compound  space group  method  result
YSr2H7  Immm  r2SCAN  electron mass in the lightest direction 0.49 mₑ; electron mass in the heaviest direction 2.59 mₑ; density-of-states mass of the electrons 1.68 mₑ; electrons' distance to the next band at their edge 2.24 eV; electrons' least distance to the next band, among the states near their edge 1.90 eV; hole mass in the lightest direction 0.28 mₑ
Zn3WN4  I-42m  a calculation of effective masses (r2SCAN on LDA's structure, without spin-orbit coupling)  electron mass in the lightest direction 0.60 mₑ; electron mass in the heaviest direction 2.28 mₑ; density-of-states mass of the electrons 1.73 mₑ; electrons' distance to the next band at their edge 0.01 eV; electrons' least distance to the next band, among the states near their edge 0.00 eV; mean hole mass 1.30 mₑ
CuLiTeI6  R3  r2SCAN+rVV10  electron mass in the lightest direction 1.59 mₑ; electron mass in the heaviest direction 2.92 mₑ; density-of-states mass of the electrons 7.23 mₑ; electrons' distance to the next band at their edge 0.22 eV; electrons' least distance to the next band, among the states near their edge 0.03 eV; hole mass in the lightest direction 1.38 mₑ
ordered Ga0.25Al0.75N  I-42m  r2SCAN  electron mass in the lightest direction 0.40 mₑ; electron mass in the heaviest direction 0.40 mₑ; density-of-states mass of the electrons 0.80 mₑ; electrons' distance to the next band at their edge 0.00 eV; electrons' least distance to the next band, among the states near their edge 0.00 eV; hole mass in the lightest direction 1.29 mₑ